r²SCAN+U gives Fr2MoF6 [I4/mmm] a field gradient Vzz (Fr) of 2.88 ×10²¹ V/m², a field gradient's asymmetry (Fr) of 0.00, a field gradient Vzz (Mo) of -15.5 ×10²¹ V/m², a field gradient's asymmetry (Mo) of 0.00, a quadrupole coupling size (Mo) of 8.25 MHz and a highest NQR line (Mo) of 2.47 MHz. r²SCAN+rVV10 gives Ba2CaPo3 [P-3m1, trigonal] a field gradient Vzz (Ba) of -1.06 ×10²¹ V/m², a field gradient's asymmetry (Ba) of 0.00, a quadrupole coupling size (Ba) of 6.05 MHz, a highest NQR line (Ba) of 3.03 MHz, a field gradient Vzz (Ca) of 0.45 ×10²¹ V/m² and a field gradient's asymmetry (Ca) of 0.00.